{"formula": "rocksaline MgMoN2", "xc": "a thermal average over PBEsol's bands (fitted to HSE06's)", "holes' conductivity mass on HSE06's bands [mₑ]": 0.432}
{"formula": "Ge1 Pt1 S2 Se1", "sg": "#12", "xc": "HSE06 hybrid DFT", "electronic permittivity": 6.77, "refractive index": 2.60, "birefringence": 0.568, "reflectance below the gap": 0.198, "electronic polarisability [Å³ per formula unit]": 17.8}
{"formula": "BaSr3Cl4Br4", "sg": "I4mm", "xc": "SevenNet-0 (machine-learned potential)", "volume [Å³/atom]": 33.0}
{"formula": "Cu1 In5 Sc1", "sg": "#123", "xc": "r2SCAN meta-GGA", "width of hyperbolic range [eV]": 0.00, "mean interband ε2 from 800 to 2500 nm": 49}
{"formula": "Ca4Ta2O9", "sg": "P21/c", "case": "ion: Mn2+", "xc": "r2SCAN+U, scaled to measurement", "energy of Mn²⁺'s emission from r2SCAN+U [eV]": 1.84}
{"formula": "Br4 Cl2 Th1 Tl2", "sg": "#12", "xc": "r2SCAN+rVV10", "energy above hull [meV/atom]": 43, "cohesive energy [eV/atom]": 3.84, "density [g/cm³]": 5.68, "formation energy with spin-orbit coupling [eV/atom]": -1.622}
{"formula": "Pd2 S4 Sr1", "sg": "#11", "xc": "r2SCAN meta-GGA", "electron Frohlich coupling": 1.45, "electron polaron binding [meV]": 21, "electron polaron mass [m_e]": 0.97, "hole Frohlich coupling": 2.09, "hole polaron binding [meV]": 30, "hole polaron mass [m_e]": 2.2}
{"formula": "Al3 Au1 Ni1 Rh1 Zr3", "sg": "#174", "xc": "r2SCAN meta-GGA", "reflectance (450 nm) [%]": 49, "reflectance (550 nm) [%]": 57, "reflectance (633 nm) [%]": 55, "reflectance (650 nm) [%]": 57}
{"formula": "La5AuGa4Al15", "sg": "I4mm", "xc": "r2SCAN meta-GGA", "absorption of a small sphere in water (400 to 700 nm) [μm²/μm³]": 12, "absorption of a small sphere in water (700 to 1350 nm) [μm²/μm³]": 4.3}
{"formula": "Ba2 Bi1 Dy1 O6", "sg": "#225", "case": "p-type conduction", "xc": "HSE06 hybrid DFT", "Seebeck coefficient at 300 K (doping 1e+18 per cm³) [μV/K]": 772, "Seebeck coefficient at 300 K (doping 1e+19 per cm³) [μV/K]": 574, "Seebeck coefficient at 300 K (doping 1e+20 per cm³) [μV/K]": 378, "Seebeck coefficient at 300 K (doping 1e+21 per cm³) [μV/K]": 195}
{"formula": "amorphous Sb–Se–S (22 at.% Sb, 18 at.% Se and 60 at.% S)", "xc": "r2SCAN+rVV10", "density [g/cm³]": 3.575, "Young's modulus [GPa]": 14.055, "mean bond length [Å]": 2.379}
{"formula": "C7H7BrN2S", "sg": "P-1", "case": "at 1 GPa", "xc": "DFT-LDA", "computed band gap [eV]": 3.04}
{"formula": "C15H11NO4", "sg": "#2", "xc": "r2SCAN+rVV10", "elastic constant (C11) [GPa]": 23.6, "elastic constant (C12) [GPa]": 8.8, "elastic constant (C13) [GPa]": 10.1, "elastic constant (C22) [GPa]": 24.8, "elastic constant (C23) [GPa]": 14.2, "elastic constant (C33) [GPa]": 27.3}
{"formula": "In4GeS4", "sg": "Pa-3", "case": "at 600 K", "xc": "r2SCAN meta-GGA", "frequency below which heat is carried in 100 nm grains (50%) [cm-1]": 27, "frequency below which heat is carried in 100 nm grains (90%) [cm-1]": 67}
{"formula": "SrTe3", "sg": "P-421m", "xc": "DFT (PBEsol)", "energy of formation [eV/atom]": -0.81}
{"formula": "Ir1 Ru1", "sg": "#51", "xc": "r2SCAN meta-GGA", "shear modulus [GPa]": 175, "Young's modulus [GPa]": 451, "Poisson ratio": 0.29, "density [g/cm³]": 17.6, "hydrostatic bulk modulus [GPa]": 361, "universal anisotropy index": 0.48}